First-principles data

r²SCAN+rVV10 gives CsGaC9Te2 [P2/m] a D_calc of 3.27 g/cm³, an energy relative to competing phases of 73 meV/atom, a cohesive energy of 6.22 eV per atom and a total DOS at the Fermi energy of 0.07 per eV per atom.
r²SCAN+rVV10 predicts that melt-quenched amorphous Si0.81Al0.12B0.07O1.905 (remark: a learned potential made the glass; the cells have voids) has a material density of 2.19 g/cm³.
r²SCAN+rVV10 predicts that melt-quenched amorphous Hf0.52La0.37Al0.11O1.76 (remark: a learned potential made the glass) has a material density of 7.52 g/cm³.
As measured, Rb2SnCl6 (Fm-3m) has a = 10.12 Å (K2PtCl6 type (J11)). DFT-r2SCAN predicts that vacancy-ordered double perovskite rubidium hexachlorostannate(IV) [Fm-3m] has a D_calc of 3.163 g/cm³, an average nearest-neighbor distance of 2.704 Å, a lattice parameter a of 10.18 Å and a mean distance d_avg of the 6 nearest atoms from the Sn site of 2.448 Å.